FeMn2CoNi8 (P-31m) by HSE12s (remark: doubtful: the cell isn't fully relaxed) -> volume of the conventional unit cell (12 atoms) 159.5 Å³
tetragonal Hf3Te2 (I4/mmm) by rev-vdW-DF2 -> volume of the conventional unit cell 245.1 Å³, number of atoms in the cell 10
orthorhombic SnZnPb2S4 (Pmm2) by r²SCAN -> volume of the conventional unit cell 194.3 Å³, number of formula units Z 1, volume per atom 24.29 Å³
tetragonal GdTeCl (P4/nmm) by GGA-PBEsol -> volume of the conventional unit cell (6 atoms) 149.5 Å³
Mg3Hf2 (R-3m) by r²SCAN -> volume of the conventional unit cell (hexagonal axes, Z = 3) 340.1 Å³, volume per atom 22.67 Å³
hexagonal Ga3InSe4 (P6_3mc) by r²SCAN -> volume of the conventional unit cell (16 atoms) 430.7 Å³, volume per atom 26.92 Å³
tetragonal AgRh2Y2 (P4/mbm) by r²SCAN -> volume of the conventional unit cell 203.0 Å³, number of formula units Z 2
HfTiNbSn (P4mm) by GGA-PBEsol -> volume of the conventional unit cell 75.60 Å³, number of formula units Z 1, volume per atom 18.90 Å³